Formula	Space group	Theory	Unit cell volume [Å³]	Number of formula units Z	Volume per atom [Å³]
tetragonal WTaGe2Si2	P4mm	DFT (r2SCAN)	88.47	1	14.74